Simulation summary

scandium aluminum nitride (Sc₂AlN₃) [Immm], +3.6% uniaxial strain along [010]
functional: HSE06
longest distance from Al to its first shell of neighbours: 2.296 Å
mean transverse strain: -0.793 %

magnesium scandium sulfide (MgSc₅S₆) [P3̄m1], spin-orbit: if heavy
functional: isotropic Eliashberg theory in r2SCAN
superconducting temperature by isotropic Eliashberg theory: 5.6 K

Hf₂Ta₂Se₇Te [Pm]
functional: r2SCAN+D3(BJ)
density of states within about 0.4 eV of the Fermi level: 0.366 states/eV per atom

strontium lanthanum gallium selenide (Sr₂LaGaSe₅) [Cmc2₁]
functional: r2SCAN+rVV10 shifted to the HSE06 gap
refractive index at 589 nm (along a): 2.76
refractive index at 589 nm (along b): 2.62
refractive index at 589 nm (along c): 2.80

Cr2S3 [P21/m]
functional: r²SCAN
mean electron mass: 1.60 m_e

BaB₄O₇ [Pmn2₁], at 600 K
functional: r²SCAN
lattice thermal conductivity: 7.0 W/(m K)
isotopically pure lattice thermal conductivity: 7.1 W/(m K)
lattice thermal conductivity in 100 nm grains: 5.0 W/(m K)
lattice thermal diffusivity: 1.9 mm²/s
isochoric heat capacity: 3.77 MJ/(m³ K)
heat capacity weighted anharmonic linewidth percent of frequency: 2.0

intermetallic HfTiIn₂ [P4/mmm]
functional: r²SCAN
plasma frequency: 3.55 eV
rms Fermi velocity: 4.17 ×10⁵ m/s
resistivity times mean free path: 17.6 ×10⁻¹⁶ Ω m²
lowest plasma frequency: 3.24 eV
highest plasma frequency: 3.69 eV
resistivity times mean free path along best axis: 16.4 ×10⁻¹⁶ Ω m²

gallium chromium vanadium oxide (Ga₂CrVO₆) [R3]
functional: HSE06
sizes of the largest moments within atomic spheres (Cr): 2.49 μB
sizes of the largest moments within atomic spheres (V): 1.55 μB

titanium zirconium bismuth phosphide (Ti₃ZrBi₂P₂) [P6̄m2], at 2.5 GPa
functional: PBEsol
computed band gap: 0.00 eV

magnesium rhenium fluoride (MgReF₆) [R3̄]
functional: r2SCAN + SOC
spin magnetisation: 0.33 T

CH₆Br₃CaN₃ [Pnma]
functional: r2SCAN+rVV10
volume: 17.1 Å³/atom

chromium molybdenum fluoride (CrMoF₆) [R3̄], at 300 K
functional: r2SCAN+U
median free path (heat carriers): 34 nm
median speed (heat carriers): 3.5 km/s
median lifetime (heat carriers): 9.6 ps

lead titanium oxide (Pb₁₅TiO₁₇) [Pmm2], (010)-oriented surface
functional: r²SCAN
surface energy: 0.49 J/m2

AlNb₄Te₄Se₄ [F4̄3m]
functional: r2SCAN+rVV10
bulk over shear modulus: 2.61
longitudinal sound speed: 3.86 km/s
transverse sound speed: 1.94 km/s
mean sound speed: 2.18 km/s
Debye temperature: 220 K
minimum lattice thermal conductivity: 0.50 W/(m K)

intermetallic Ni₅RuRh₄ [C2/m]
functional: r²SCAN
states at the Fermi level: 1.00 per eV per atom

TaSe₂/single-layer ZrS₂ junction
functional: r2SCAN+rVV10
unrelaxed work of separation: 0.258 J/m²
spacing: 3.32 Å
work function of the contact: 5.57 eV
change of vacuum level on adding the sheet: 0.0384 eV

cubic LaSb(100)/tetragonal SnO₂(100), fit 3
functional: r2SCAN+rVV10 with HSE06 band edges
remark: this method failed a lab check: a barrier's change between two metals on one substrate
electron barrier: -0.221 eV
hole barrier: 3.07 eV

BaSeF [C2/m]
functional: HSE06
electronic permittivity: 3.84
refractive index: 1.96
birefringence: 0.148
reflectance below the gap: 0.105
electronic polarisability: 8.39 Å³ per formula unit

intermetallic Hf₄PtGa [P4/mcc]
functional: r²SCAN
states at the Fermi level: 1.01 per eV per atom

rhodium fluoride (RhF₃) [R3̄c]
functional: r²SCAN
remark: without LO-TO splitting
top optical phonon: 565 cm-1

CsRb2VSe4 [I-42m]
functional: r2SCAN+rVV10
energy above hull: 72 meV/atom
cohesive energy: 3.49 eV/atom
density: 3.95 g/cm³

copper gallium iron telluride (Cu₂GaFeTe₄) [I4̄]
functional: LDA
energy of formation: -0.03 eV/atom

Mg₂AsN₃ [Cmc2₁], substitutional molybdenum impurity at the arsenic site
functional: r2SCAN with HSE06 band edges
transition level above valence band (+1/0): 2.37 eV
transition level below conduction band (+1/0): 1.73 eV
transition level above valence band (0/-1): 3.89 eV

ScAu2Zn2Ga [P-3m1], (10-10) surface, 11.6 Å film
functional: r2SCAN+SOC
remark: doubtful: it includes the strain energy of another functional's geometry
surface energy: 1.15 J/m2

A15 Nb₃Ge
functional: r2SCAN+D3
longitudinal speed of sound: 5.67 km/s
transverse speed of sound: 2.78 km/s
Debye temperature: 363 K
experiment: longitudinal speed of sound = 5.78 km/s (300 K), transverse speed of sound = 2.9 km/s (300 K), Debye temperature = 302 K

copper cadmium aluminum sulfide (CuCdAlS₃) [C222₁]
functional: r2SCAN+rVV10
net moment: 0.00 μB/atom

intermetallic SrAu₄ZnIn [I4̄m2]
functional: r²SCAN
states at the Fermi level per eV per atom of its element (Sr 4d): 0.50
states at the Fermi level per eV per atom of its element (Au 5d): 0.069
states at the Fermi level per eV per atom of its element (Zn 3d): 0.007
states at the Fermi level per eV per atom of its element (In 5s): 0.11
states at the Fermi level per eV per atom of its element (In 5p): 0.45

ZrTi₂Ni₃PdAs₄ [Pm]
functional: r²SCAN
elastic constant (C11): 203 GPa
elastic constant (C12): 105 GPa
elastic constant (C13): 96.4 GPa
elastic constant (C22): 223 GPa
elastic constant (C23): 113 GPa
elastic constant (C33): 267 GPa

Ba₂Y(BO₃)₂Cl [P2₁/m]
functional: r²SCAN
elastic constant (C44): 27.8 GPa
elastic constant (C55): 26.9 GPa
elastic constant (C66): 41.6 GPa
elastic constant (C15): -13.9 GPa
elastic constant (C25): -9.1 GPa
elastic constant (C35): -7.9 GPa

BaGe₂As₂ [P4₂mc], electrons
functional: HSE06 + SOC
Seebeck coefficient at 900 K (doping 1e+18 per cm³): -347 μV/K
Seebeck coefficient at 900 K (doping 1e+19 per cm³): -427 μV/K
Seebeck coefficient at 900 K (doping 1e+20 per cm³): -242 μV/K
Seebeck coefficient at 900 K (doping 1e+21 per cm³): -85 μV/K

intermetallic CaCu₄Sn₂ [I4/mcm]
functional: r²SCAN
interband ε2 (3 eV): 15
interband ε2 (5 eV): 6.3

In4Al2PAs5 [P3m1], neutral As vacancy (site 2 of 5), 36-atom cell, from the pure elements
functional: r²SCAN
defect formation energy: 3.99 eV